Simulation summary

TiGa2 in I41/amd, u: 5.1, double counting: fixed, bands: pbesol, kelvin: 600 / PBEsol+DMFT at 600 K with U = 5.1 eV and a fixed double counting / magnetic ions' share of the states at the poorer edge of the gap by DMFT, taken as 0 if there is no gap or a wide band sets it: 0.00 %